According to DFT-r2SCAN, Mn in dilute solid solution in Al2 Pd5 Y1 [I4/mmm] (remark: it replaces Al; with a chemical potential of -1.57 eV for the replaced atom) has a heat of solution from its element of -0.37 eV. At the DFT-r2SCAN level, Ca1 Mg3 O4 [Cmmm] shows a strongest infrared line of 288 cm-1, a strongest infrared line's intensity of 1105 km/mol, a total infrared intensity of 5130 km/mol and a highest polar longitudinal frequency of 682 cm-1. According to DFT-PBEsol, Fe1 Pt2 Ta1 [I4/mmm] (moments aligned in the same direction) has a lattice constant a of 3.828 Å, a lattice constant c of 7.897 Å, a density of 18.00 g/cm³ and a mean distance to the nearest neighbour of 2.706 Å. At the DFT-HSE06 level, As3 Ga4 P1 [P-43m] shows an electronic permittivity of 10.3, a refractive index of 3.21, a birefringence of 0.000, a reflectance below the gap of 0.275 and an electronic polarisability of 31.9 Å³ per formula unit. Measurements on GaAs0.75P0.25 (alloy) find a refractive index of 3.45 (polycrystal, at 780 nm, 87 K, Se- or Te-doped, n~1e18 cm-3). Measurements on GaP0.25As0.75 (alloy, F-43m) find an electronic permittivity of 10.291 (single crystal, 300 K, infrared optical measurement).